First-principles data

When InGa4P3As2 [R3m, rhombohedral] is calculated with PET-OMAD-S (machine-learned potential), the cell volume V (hexagonal axes) is 665.3 Å³ and the number of formula units Z is 3.